crystal; space group; case; functional; remark; defect formation enthalpy ΔHf [eV]
Mg3In2SnO8; Cm; V_O[0] (site 6 of 8), 28-atom cell, μi = μi(pure element); PBEsol; -; 3.62
BaHfSi3O9; P-6c2; V_Si[0], under silicon-rich conditions; r2SCAN; -; 13.39
SrAgCuGe2; I-4m2; Ag_i[0], 25-atom cell, μi = μi(pure element); HSE06; doubtful: it includes the strain energy of another functional's geometry; 1.76
AuAg12Sn6; R-3; Ag_i[0], 38-atom cell, μi = μi(pure element); r2SCAN; -; -0.14
Ca3Mg2Cu2P4; P-3m1; V_Cu[0], 33-atom cell, μi = μi(pure element); LDA; doubtful: it includes the strain energy of another functional's geometry; 0.69
Li7NbO6; R3; V_O[0], Wyckoff position 9b (0.05, 0.68, 0.1), in the O-rich limit; r2SCAN; -; 6.87
InGaPAs; R3m; V_P[0] (site 2 of 4), 48-atom cell, μi = μi(pure element); PET-OMat-S (machine-learned potential); -; 1.95
cubic hafnium(IV) nitride; I-43d; V_N[0], under nitrogen-rich conditions; r2SCAN; -; 3.21
RuAg2Zn5; Fmmm; neutral Ru vacancy, 32-atom cell, from the pure elements; PET-MAD-S 1.6 (machine-learned potential); -; 0.79
SrTiO3; P4mm; neutral O vacancy, site 1b at 0.5 0.5 0.02, O-rich; r2SCAN; -; 5.03
Ag4CdGe2S7; Cc; neutral Cd vacancy, Cd-rich; r2SCAN; -; 2.92
Na2ZnGeO4; Pc; O_i[0], 32-atom cell, μi = μi(pure element); SevenNet-0 (machine-learned potential); -; 1.49